At the r2SCAN+rVV10 level, a-Te$_{0.5}$S$_{0.3}$Si$_{0.2}$ (remark: a learned potential made the glass; this method failed its lab check; its conductivities tend to be low) shows a harmonic (Allen-Feldman) thermal conductivity at 100 K of 0.111 W/m·K, a harmonic (Allen-Feldman) thermal conductivity at 150 K of 0.118 W/m·K, a harmonic (Allen-Feldman) thermal conductivity at 200 K of 0.122 W/m·K, a harmonic (Allen-Feldman) thermal conductivity at 250 K of 0.125 W/m·K, a harmonic (Allen-Feldman) thermal conductivity at 400 K of 0.129 W/m·K and a harmonic (Allen-Feldman) thermal conductivity at 500 K of 0.130 W/m·K.